DFT results

According to r2SCAN+rVV10, Ta(110) on AlF3(10−10) (rhombohedral trifluoride structure) (remark: this method failed a lab check: a work of adhesion's change between two substrates) has a work of separation of 1.29 J m⁻², a work of adhesion (limited to the metal's work of cohesion) of 1.29 J m⁻² and a contact angle of 123 degrees.